Formula; Symmetry; Case; Method; Remark; Result
Mn4Co2Bi; Cmcm; -; r2SCAN with spin-orbit coupling in second variation; -; μ_orb of the most magnetic atom (r2SCAN) 0.071 Bohr magnetons
Ta3B2; P4/mbm; at 600 K; r²SCAN; -; "median free path ℓ of the phonons that carry heat 130 nm; median group velocity of heat-carrying phonons 2.3 km/s; median relaxation time of heat-carrying phonons 56 ps"
SrPd(PO4)2; C2/c; -; r2SCAN + spin-orbit coupling; -; "spin splitting ΔE_VB 0.00 meV; k-linear spin-splitting coefficient of the valence band 0.00 eV Å; SOC-induced conduction-band spin splitting 0.00 meV; linear spin-splitting coefficient of the conduction band 0.00 eV Å"
ScAg3As2O8; C2/m; +0.8% biaxial strain in the (100) plane; r²SCAN; -; average electron effective mass 0.38 m_0
Cs3Ga2F9; P63/mmc; -; r²SCAN; -; "% change in a per 1% change in cell volume 0.25; percent c-axis strain at 1% volumetric strain 0.50"
SrGe4O9; P321; O 1s core level; HSE; -; binding energy relative to the valence band maximum 527.08 eV
Sc2CoZn; P4/mmm; -; r²SCAN; -; "Sc 3d electron count per atom (filled states) 2.1; scandium 3d band centre (filled states only, Fermi level at zero) -1.65 eV; Co 3d electron count per atom (filled states) 7.9; cobalt 3d band centre (filled states only, Fermi level at zero) -1.97 eV; Zn 3d electron count per atom (filled states) 9.9; zinc 3d band centre (filled states only, Fermi level at zero) -7.17 eV"
AgSc4AlSe8; P-42m; -; HSE; -; "calculated direct band gap 2.575 eV; hole conductivity effective mass (directional harmonic mean) 1.125 m_0"
BaPuTi2O6; Pmmm; -; r2SCAN+U; -; μ_Ti 0.33 Bohr magnetons
La2Rh3AgAs4; P-4m2; -; r²SCAN; -; ΔE_f -0.95 eV/atom
CdSn2F6·6H2O; P-1; -; r2SCAN+rVV10; -; "V_zz(Cd) 4.11 ×10²¹ V/m²; EFG asymmetry parameter η at the Cd site 0.89; V_zz(Sn) -25.8 ×10²¹ V/m²; EFG asymmetry parameter η at the Sn site 0.10"
film of hexagonal ZrB2(10-11) on cubic TiN(100); -; -; r2SCAN+rVV10; -; "ideal work of separation (W_sep) 2.31 J m-2; shortest distance across the interface 2.26 angstrom; contact potential difference Φ(film) − Φ(substrate) 1.28 eV"
Ni3Sb; I4/mmm; -; HSE; -; calculated bandgap energy 0.00 eV
MoTeS/WTeS heterobilayer; -; -; r2SCAN+rVV10 with HSE06 band edges; this method failed a lab check: barrier for holes; barrier height for holes going from the bottom layer to the top layer 0.178 eV
C10H16Br2N2O2S; P-1; -; r2SCAN + spin-orbit coupling; -; "spin splitting ΔE_VB 0.00 meV; k-linear spin-splitting coefficient of the valence band 0.00 eV Å; SOC-induced conduction-band spin splitting 0.00 meV; linear spin-splitting coefficient of the conduction band 0.00 eV Å"
NaGaH3BP2O10; C2/c; -; r²SCAN; -; bulk modulus B_0 71 GPa